First-principles data

r²SCAN run on trigonal Cu5O3 in P-3m1, #164 finished: cell volume = 206.9 Å³, number of atoms in the cell = 16, volume per atom = 12.93 Å³
MACE-MPA-0 (machine-learned potential) run on monoclinic SnPbCdMgTe4 in P2/m, #10 finished: cell volume = 248.0 Å³, number of formula units Z = 1
BEEF-vdW run on orthorhombic TaY3O7 in Cmcm, #63 finished: cell volume (44 atoms) = 596.1 Å³, volume per atom = 13.55 Å³
MACE-MPA-0 (machine-learned potential) run on monoclinic VNb4Ta3C8 in Cm, #8 finished: cell volume (Z = 2) = 367.3 Å³
r2SCAN-L run on monoclinic Cu3KS2 in C2/m, #12 finished: cell volume = 429.1 Å³, number of formula units Z = 4
r²SCAN run on orthorhombic Hf3Se in Cmcm, #63 finished: cell volume (Z = 4) = 318.4 Å³
HSE06 run on tetragonal ZnCeLaCa in I4/mmm, #139 (remark: doubtful: it relaxed to a cell whose proportions differ from the given one's by over 8%) finished: cell volume (Z = 4) = 544.8 Å³, volume per atom = 34.05 Å³
r²SCAN run on orthorhombic NiSc3Ge2 in Pnma, #62 finished: cell volume = 445.4 Å³, number of atoms in the cell = 24
r²SCAN run on zinc-blende GaP in F-43m finished: cell volume = 164.5 Å³, number of atoms in the cell = 8, volume per atom = 20.56 Å³
PET-OMat-S (machine-learned potential) run on orthorhombic MoTaTi2Ge2 in Pmc21, #26 finished: cell volume = 198.0 Å³, number of formula units Z = 2, volume per atom = 16.50 Å³
r²SCAN run on orthorhombic FeMnB2 in Pmc21, #26 finished: cell volume (Z = 2) = 66.48 Å³
GGA-PBE run on orthorhombic Hg3Zn2SeTe4 in Imm2, #44 finished: cell volume = 634.4 Å³, number of formula units Z = 2
GGA-PBEsol run on rhombohedral Li2Na2AsBr in R3m, #160 finished: cell volume (hexagonal axes) = 454.3 Å³, number of formula units Z = 3
r²SCAN run on tetragonal Cu5Co4 in I4/mmm, #139 finished: cell volume (18 atoms) = 201.6 Å³
GGA-PBEsol run on orthorhombic Hg2BeTe3 in Cmc21, #36 finished: cell volume (Z = 4) = 707.9 Å³
HSE06 run on tetragonal ordered Na0.25Li0.75Cl in I-42m, #121 finished: cell volume = 362.1 Å³, number of atoms in the cell = 16
r2SCAN0 run on MgSO4 in Cmcm finished: cell volume (Z = 4) = 260.2 Å³, volume per atom = 10.84 Å³
GGA-PBEsol run on orthorhombic TiTa3Si8 in C222, #21 finished: cell volume (24 atoms) = 340.7 Å³
PET-MAD-S 1.6+D3(BJ) (machine-learned potential) run on monoclinic indium monotelluride (InTe) in C2/m, #12 (remark: doubtful: it relaxed to a cell whose proportions differ from the given one's by over 8%) finished: cell volume = 259.2 Å³, number of formula units Z = 4, volume per atom = 32.39 Å³
GGA-PBEsol run on rhombohedral ordered Mg0.375Zn0.625S in R3m, #160 finished: cell volume (hexagonal axes) = 980.3 Å³, number of atoms in the cell = 48
N12 run on cubic TiZr3Se in Pm-3m, #221 finished: cell volume (5 atoms) = 117.2 Å³
GGA-PBEsol run on trigonal Al2WNbN4 in P3m1, #156 finished: cell volume = 182.4 Å³, number of atoms in the cell = 16
GGA-PBEsol run on trigonal ordered InP0.5Sb0.5 in P3m1, #156 finished: cell volume = 119.3 Å³, number of atoms in the cell = 4, volume per atom = 29.83 Å³
r²SCAN run on monoclinic Sr5N2Se2 in C2/m, #12 finished: cell volume (Z = 2) = 478.4 Å³, volume per atom = 26.58 Å³
r2SCAN+rVV10 run on alpha-magnesium bismuthide finished: cell volume (5 atoms) = 137.9 Å³, volume per atom = 27.58 Å³
r²SCAN run on tetragonal Zr2ScSb2 in P4/mbm, #127 finished: cell volume (10 atoms) = 230.0 Å³, volume per atom = 23.00 Å³
revPBE run on hcp titanium finished: cell volume (2 atoms) = 35.64 Å³
HSE06 run on monoclinic AlGaTe3 in Cc, #9 finished: cell volume (20 atoms) = 643.8 Å³
GGA-PBE run on HgS in P63mc finished: cell volume (8 atoms) = 216.1 Å³
r2SCAN+rVV10 run on monoclinic Al2TeSeCl2 in Cm, #8 finished: cell volume (12 atoms) = 343.2 Å³
vdW-DF run on trigonal WZrSe3Te in P3m1, #156 finished: cell volume (6 atoms) = 162.6 Å³
r²SCAN run on W in Im-3m finished: cell volume = 31.81 Å³, number of atoms in the cell = 2